First-principles data

crystal	space group	case	theory	remark	result
hexagonal La3In3AlGe2	P-62m	-	DFT-r2SCAN	-	reflectivity (450 nm) 59 %; reflectivity (550 nm) 56 %; reflectivity (633 nm) 52 %; reflectivity (650 nm) 53 %
tetragonal GaV2O4	I4_1/amd	-	r2SCAN+U	-	G-modulus 71 GPa; E 191 GPa
orthorhombic AlPSe4	I222	T = 600 K	r2SCAN+rVV10	-	phonon thermal conductivity (κ_ph) 1.5 W/(m·K); lattice contribution to thermal conductivity in the isotopically pure limit 1.5 W/(m·K); phonon thermal conductivity κ_ph in grains of size 100 nm 1.3 W/(m·K); lattice thermal diffusivity (D_lat) 1.0 mm²/s; constant-volume heat capacity 1.44 MJ/(m³ K); heat-capacity-weighted mean anharmonic linewidth relative to frequency (%) 5.6
Ni-for-Pt substitution at the PtSi/Si interface, PtSi(110) ∥ Si(111)	-	impurity sheet density 0.65×10¹⁴ cm⁻²	DFT-r2SCAN	an idealized interface; this method failed its lab check	interfacial segregation energy relative to bulk PtSi 0.12 eV; electron barrier change due to interface doping, Φ_Bn(doped) − Φ_Bn(clean) 0.01 eV